Computed values

Zn3Se2S in No. 9, p-type carriers / r²SCAN with spin–orbit coupling / maximum S²σ/τ at 300 K for abs(S) ≥ 100 μV/K: 7.9 ×10¹⁰ W/(m K² s)